Calculated properties

Task: estimate the r2SCAN+U result for La3TiO6 (F-43m).
Answer: unit-cell volume 1598 Å³, number of formula units Z 8 and volume per atom 19.98 Å³